Compound; Symmetry; Method; Calculated band-gap energy [eV]
cubic GePtZn; F-43m; r2SCAN meta-GGA; 0.0